At the DFT-r2SCAN level, tetragonal CaGeO₃ (No. 88) shows an average self-force constant of Ca of 150 N/m, an average self-force constant of Ge of 510 N/m and an average self-force constant of O of 239 N/m. According to r2SCAN+rVV10, gray As has an average self-force constant of As of 120 N/m. According to DFT-r2SCAN, Mg3V2O8 (R-3m) has an average self-force constant of Mg of 157 N/m, an average self-force constant of V of 781 N/m and an average self-force constant of O of 253 N/m. According to r2SCAN+rVV10, C24H20BCs (I-42m) has an average self-force constant of Cs of 51 N/m, an average self-force constant of B of 479 N/m, an average self-force constant of C of 758 N/m and an average self-force constant of H of 225 N/m. At the DFT-r2SCAN level, orthorhombic Ba₂Gd(CO₃)₂F₃ (No. 60) shows an average self-force constant of Ba of 105 N/m, an average self-force constant of Gd of 241 N/m, an average self-force constant of C of 897 N/m, an average self-force constant of O of 388 N/m and an average self-force constant of F of 71 N/m. At the DFT-r2SCAN level, K2Te2O5 (P21/c) shows an average self-force constant of K of 42 N/m, an average self-force constant of Te of 471 N/m and an average self-force constant of O of 190 N/m. At the r2SCAN+rVV10 level, tetragonal BaGa₂Te₄ (No. 125) shows an average self-force constant of Ba of 53 N/m, an average self-force constant of Ga of 123 N/m and an average self-force constant of Te of 93 N/m. According to DFT-r2SCAN, hexagonal ScAlCO (No. 186) has an average self-force constant of Sc of 216 N/m, an average self-force constant of Al of 286 N/m, an average self-force constant of C of 265 N/m and an average self-force constant of O of 204 N/m. At the r2SCAN+U level, triclinic K₂Co(SeO₄)₂·2H₂O (No. 2) shows an average self-force constant of K of 41 N/m, an average self-force constant of Co of 177 N/m, an average self-force constant of H of 268 N/m, an average self-force constant of Se of 942 N/m and an average self-force constant of O of 318 N/m. At the DFT-r2SCAN level, full-Heusler Ni₂HfSn (No. 225) shows an average self-force constant of Ni of 58 N/m, an average self-force constant of Hf of 174 N/m and an average self-force constant of Sn of 163 N/m. At the r2SCAN+rVV10 level, orthorhombic BiSeI (No. 62) shows an average self-force constant of Bi of 94 N/m, an average self-force constant of Se of 105 N/m and an average self-force constant of I of 40 N/m. At the DFT-r2SCAN level, orthorhombic V₃GeC (No. 63) shows an average self-force constant of V of 218 N/m, an average self-force constant of Ge of 210 N/m and an average self-force constant of C of 282 N/m.